[HSE06] B25C6N25 in P1: unit cell volume = 609.8 Å³, number of formula units Z = 1
[r2SCAN] YAlO3 (yttrium orthoaluminate) in Pmc21, No. 26: unit-cell volume = 109.4 Å³, number of atoms in the cell = 10